First-principles data

CuF2 [Cmmm] by r2SCAN+U => nearest neighbours (Cu–F) 1.85 Å
glassy GeSbSeS (atomic ratio Ge:Sb:Se:S = 7:23:20:50) by r2SCAN+rVV10 (remark: a learned potential made the glass; its conductivities tend to be high) => Cahill-Pohl minimum thermal conductivity at 300 K 0.30 W/(m K), Cahill-Pohl minimum thermal conductivity at high temperature 0.31 W/(m K), longitudinal speed of sound 2.43 km/s, transverse speed of sound 1.33 km/s
LuNiGa [Pnma] by r²SCAN => net magnetic moment 0.00 μB per atom
Ca2La4Pd5Pt [I4/mmm] by PET-OMat-S (machine-learned potential) => shear modulus (Hill average) 18.94 GPa, Young's modulus (Hill average) 51.36 GPa, highest zone-centre vibration of the computed cell 179.9 cm⁻¹, energy of mixing from CaLa2Pd3 and CaLa2Pt3 in the P4/mmm structure -5.025 meV/atom, Poisson's ratio (Hill average) 0.356, longitudinal speed of sound in a polycrystal 3.293 km/s
ZrNbAl4 [F-43m] by r2SCAN+SOC => density of states within about 0.4 eV of the Fermi level 0.395 states/eV per atom
Li5TaO5 [C2/m], Li vacancy (VLi), at (0, 0, 0), Wyckoff 2a by r2SCAN with HSE06 band edges => unpaired electrons (charge +2) 1, unpaired electrons (charge +1) 0.00, unpaired electrons (charge 0) 1, unpaired electrons (charge -1) 0.00
Ca4SbAsO [I4mm], temperature: 300 K by r²SCAN => frequency below which heat is carried in 100 nm grains (50%) 72 cm-1, frequency below which heat is carried in 100 nm grains (90%) 243 cm-1
Bi8Te9 [R-3m], at 300 K by r2SCAN+rVV10 (remark: metallic, and in good metals electrons carry most of the heat; the lattice part leaves out scattering by electrons, so may be too high) => lattice thermal conductivity 1.4 W/(m K), isotopically pure lattice thermal conductivity 1.4 W/(m K), lattice thermal conductivity in 100 nm grains 1.2 W/(m K), lattice thermal diffusivity 1.2 mm²/s, isochoric heat capacity 1.17 MJ/(m³ K), heat capacity weighted anharmonic linewidth percent of frequency 1.9